Simulation summary

r²SCAN predicts that GaCr3S5 in #1 has a conduction-band effective mass of 4.60 mₑ.